Computed values

Hf2 V3 W1 (space group R-3m, rhombohedral) by r²SCAN → DOS at E_F with SOC 1.39 per eV per atom, spin-orbit-corrected cohesive energy E_coh 5.63 eV/atom
V3W3B4 (space group Amm2) by r²SCAN → DOS at E_F with SOC 0.46 per eV per atom, spin-orbit-corrected cohesive energy E_coh 6.78 eV/atom